DFT results

r2SCAN+rVV10 gives 1T-platinum disulphide (space group P-3m1) a unit-cell volume of 56.04 Å³ and a number of formula units Z of 1.

DFT-PBEsol predicts that GaAl2N3 (space group I-4m2) has a volume of the conventional unit cell (Z = 2) of 129.3 Å³.